amorphous Zr₀.₆Tm₀.₄O₁.₈/InP insulator-semiconductor interface by dielectric-dependent PBE0 (remark: a learned potential made the glass; this method failed its lab check; 4f levels left out) -> calculated insulator gap 5.936 eV
tetragonal Al1 Cu2 In1 Te4 (110) (#82), top layer CuInTe₂, then Te, from the bulk band edges by r²SCAN+rVV10 -> surface electron affinity 3.9 eV
tetragonal Co1 Nb2 O6 (#136) by r²SCAN+U -> formation energy -2.6 eV per atom
rhombohedral Ge2 O6 Sr1 Zn1 (#148) by PBEsol -> elastic constant C33 182.6 GPa, elastic constant C44 26.85 GPa, Poisson's ratio (Hill average) 0.293, longitudinal speed of sound in a polycrystal 6.081 km/s, transverse speed of sound in a polycrystal 3.288 km/s, elastic Debye temperature 462.1 K